Calculated properties

Task: estimate the r²SCAN result for Fe2Co3Pt4 [C2/m].
Answer: electric field gradient (EFG) Vzz at iron nuclei 1.18 ×10²¹ V/m² and (Vxx − Vyy)/Vzz at the Fe site 0.84